- Tl2BeF4 [Pnma]: r2SCAN strongest infrared line 788 cm-1, strongest infrared line's intensity 650 km/mol, total infrared intensity 2550 km/mol, highest polar longitudinal frequency 864 cm-1
- Cl4 Ga1 In1 [Pnma]: r2SCAN+rVV10 and r2SCAN strongest infrared line 357 cm-1, strongest infrared line's intensity 225 km/mol, total infrared intensity 907 km/mol, highest polar longitudinal frequency 396 cm-1
- Ca6 F1 N1 Sn2 [Fm$\bar{3}$m]: r2SCAN strongest infrared line 433 cm-1, strongest infrared line's intensity 3075 km/mol, total infrared intensity 6687 km/mol, highest polar longitudinal frequency 452 cm-1
- As1 Ca2 O1 Sb1 Sr2 [I4mm]: r2SCAN+rVV10 and r2SCAN strongest infrared line 341 cm-1, strongest infrared line's intensity 1457 km/mol, total infrared intensity 3470 km/mol, highest polar longitudinal frequency 387 cm-1
- Cu2 Fe1 Se4 Si1 [I$\bar{4}$2m]: r2SCAN and PBEsol+U strongest infrared line 381 cm-1, strongest infrared line's intensity 631 km/mol, total infrared intensity 1254 km/mol, highest polar longitudinal frequency 405 cm-1
- Ge1 Se3 Tl2 [P$\bar{1}$]: r2SCAN+rVV10 and r2SCAN strongest infrared line 257 cm-1, strongest infrared line's intensity 272 km/mol, total infrared intensity 1041 km/mol, highest polar longitudinal frequency 313 cm-1
- ZnSeO4·H2O [C2/c]: r2SCAN strongest infrared line 3286 cm-1, strongest infrared line's intensity 2861 km/mol, total infrared intensity 7056 km/mol, highest polar longitudinal frequency 3360 cm-1
- Ca3 O12 Sr1 Ti4 [Pm]: r2SCAN strongest infrared line 17 cm-1, strongest infrared line's intensity 10091 km/mol, total infrared intensity 39531 km/mol, highest polar longitudinal frequency 820 cm-1